First-principles data

HSE12s+SOC gives Ta2Se3 in P21/m (+2.4% biaxial strain in the (100) plane) a theoretical E_gap of 0.00 eV.

DFT (r2SCAN) predicts that Sc6C3S2 in C2/m has a saturation magnetization of 0.051 T and a Fermi-level spin polarization of -26 %.

DFT (r2SCAN) gives LiNaNb2Se6 in Amm2 a heat of formation of -0.85 eV per atom.

r2SCAN+U gives Pu2HCl8 in P-1 a convex hull distance ΔE_hull of 26 meV per atom and a ρ_calc of 4.25 g cm⁻³.

r2SCAN+rVV10 gives SrCa2LaTe4 in P2/m a Re(ε) at 633 nm of 4.7 and an imaginary part of the dielectric constant at a wavelength of 633 nm of 0.57.

r2SCAN+rVV10 gives amorphous As32Ge30Te38 (remark: a learned potential made the glass) a density d of 5.27 g cm⁻³.

DFT (r2SCAN) predicts that Sr2CuAl2 in Immm has an interband ε2 at 0.5 eV of 30, an interband ε2 at 0.75 eV of 37, an interband ε2 at 1 eV of 31, an interband ε2 at 1.25 eV of 25, an interband ε2 at 1.5 eV of 19 and an interband ε2 at 2 eV of 11.

DFT (r2SCAN) predicts that LaCoC2 in Amm2 has an interband ε2 at 3 eV of 11 and an interband ε2 at 5 eV of 6.9.

DFT (r2SCAN) gives Ti6CoNi5 in C2/m a volume scaling exponent of the magnetic moment of 1.77 and a K of 163 GPa.

hybrid DFT (HSE06) predicts that Cu3Co3Te8 in R-3m has a theoretical E_gap of 0.00 eV.

DFT (r2SCAN) predicts that Mg2PtCu in P4/mmm has a mean net atomic charge of Mg from Bader analysis of 1.60 e, a mean net atomic charge of Pt from Bader analysis of -2.15 e and a mean net atomic charge of Cu from Bader analysis of -1.04 e.

DFT (r2SCAN) gives La3Re2O10 in C2/m a total magnetic moment per atom of 0.00 μ_B/atom.

HSEsol gives SrPd2In in P63/mmc a lowest Γ-point phonon frequency excluding acoustic modes (imaginary reported as negative) of 36.93 cm⁻¹.

DFT (r2SCAN) predicts that Pa6C5H in C2/m has an electronic density of states at the Fermi level N(EF) of 0.62 per eV per atom.

r2SCAN with HSE06 band edges gives an Al-for-Zr substitution (Al_{Zr}) in Zr2ON2 in P1 (site 1a at 0.79 0.32 0.04) a number of unpaired spins in charge state 0 of 1 and a number of unpaired spins in charge state -1 of 0.00.

DFT (LDA) predicts that AuGaTe2 in I-42d has a lowest Γ-point phonon frequency excluding acoustic modes (imaginary reported as negative) of 17.20 cm⁻¹.

r2SCAN+rVV10 predicts that tetragonal LiOH (001) on top of orthorhombic MgTi2O5 (110) has a separation work of 0.61 J m-2, a closest atomic contact across the interface of 1.71 Å and an interface dipole potential of -1.91 eV.

r2SCAN+rVV10 gives Ag2CdSnTe3S (010) in Cm (remark: perhaps lowered by a distortion) an E_surf of 0.47 J m-2.

HISS predicts that Sr2H2BrI in P4mm has a theoretical widest band gap in the vicinity of the Fermi level of 4.976 eV and a theoretical ε(lowest unoccupied) − ε(highest occupied) of 4.976 eV.

DFT (r2SCAN) gives Sr2Ni2Cu15 in R-3m an interband ε2 at 3 eV of 9.8 and an interband ε2 at 5 eV of 4.2.

DFT (r2SCAN) predicts that Sr4Ag2Au5 in P2/m has a principal EFG component Vzz at the Ag site of 10.8 ×10²¹ V/m² and an Ag quadrupolar asymmetry parameter ηQ of 0.28.

r2SCAN+U gives iron(III) tantalate in Pna21 a V/N of 10.9 Å³/atom.

DFT (r2SCAN) predicts that CuIn2S4 in Fd-3m has a centroid of the occupied S 3p PDOS (EF = 0) of -2.56 eV.

DFT (r2SCAN) predicts that CrW2TeO12 in P1 has a theoretical band gap of the nonpolar reference structure of 0.40 eV.

hybrid DFT (HSE06) gives MgPb3S2Se2 in R3m a theoretical lowest direct band-gap energy E_dir of 1.044 eV.

DFT (r2SCAN) predicts that Ca8NiN2 in C2/m has an elastic stiffness C46 of 4.1 GPa.

r2SCAN with HSE06 band edges gives a Cl-for-O substitution (Cl_{O}) in columbite-type zinc metavanadate (site 8d at 0.08 0.12 0.6, in the growth that favours it most) a ΔHf (EF = E_VBM + Eg/2) of 1.46 eV.

DFT (r2SCAN) predicts that Ba2Mg6PdGa in R-3m has a hyperbolic spectral bandwidth Δ(ħω) of 0.00 eV and a mean imaginary dielectric constant ε₂ due to interband transitions at wavelengths of 800 to 2500 nm of 36.

PET-OMat-S+D3(BJ) (machine-learned potential) gives a Cl-for-S substitution (Cl_{S}) (site 3 of 4) in WSnS4 in P-3m1 (1 in 24) an energy of substitution of 0.62 eV.

MACE-MPA-0 (machine-learned potential) predicts that AuRhO2 in P63/mmc (remark: without LO-TO splitting) has a highest Γ-point phonon frequency of 522 cm⁻¹.

r2SCAN+rVV10 predicts that NiPSe4 in C2/m has a ⟨V_Bader⟩(Ni) of 10.2 Å^3, a ⟨V_Bader⟩(P) of 12.8 Å^3 and a ⟨V_Bader⟩(Se) of 24.6 Å^3.

hybrid DFT (HSE06) gives Rb3LuCl6 in R-3 a theoretical E_gap of 6.52 eV.